First-principles data

ordered Mg0.75Cd0.25S (P-43m, #215) by HSE06 (remark: doubtful: it includes the strain energy of another functional's geometry) => mixing enthalpy with respect to F-43m MgS and F-43m CdS -0.211 meV/atom